Ba5Lu2Hf5O18 [No. 143]
functional: DD-RSH-CAM with spin-orbit coupling
computed bandgap energy: 6.7 eV

sulvanite Cu3NbTe4
functional: r²SCAN
computed bandgap energy: 1.1 eV

Rb2CoO3 [No. 63]
functional: HSE
computed bandgap energy: 3.1 eV

Ca2PN3 [No. 36]
functional: HSE
computed bandgap energy: 3.6 eV

Rb2CuFeF6 [No. 139]
functional: r2SCAN+U
computed bandgap energy: 0.6 eV

CuAu3S2 [No. 166]
functional: r2SCAN+rVV10
computed bandgap energy: 2.0 eV

LiAlH4 [Cc]
functional: HSE
computed bandgap energy: 6.7 eV

RbSnBr3 [P4/mbm]
functional: HSE
computed bandgap energy: 1.1 eV